First-principles data

We ran r²SCAN on Pd5In2Sn [I4/mmm] and found that its formation energy relative to the convex hull is 68 meV atom⁻¹, its energy of cohesion is 4.07 eV atom⁻¹, its density of states at the Fermi level is 0.38 per eV per atom, its bare Sommerfeld coefficient is 7.20 mJ/(mol K²), its mass per unit volume is 10.87 g/cm^3 and its formation energy with SOC is -0.492 eV atom⁻¹. We ran PBEsol+DMFT on Ti₂CoCu [P4mm] and found that its electronic specific heat coefficient C_el/T is 16.724 mJ/(mol K²). We ran r²SCAN on Bi₂₅O₃₅(AsO₄) [P1] and found that its formation energy relative to the convex hull is 30 meV atom⁻¹, its energy of cohesion is 3.89 eV atom⁻¹, its density of states at the Fermi level is 0.17 per eV per atom, its bare Sommerfeld coefficient is 26.0 mJ/(mol K²), its mass per unit volume is 9.03 g/cm^3 and its formation energy with SOC is -1.112 eV atom⁻¹. We ran r²SCAN on La5Si2 [C2/c] and found that its formation energy relative to the convex hull is 16 meV atom⁻¹, its energy of cohesion is 4.64 eV atom⁻¹, its density of states at the Fermi level is 0.96 per eV per atom, its bare Sommerfeld coefficient is 15.82 mJ/(mol K²) and its mass per unit volume is 5.54 g/cm^3.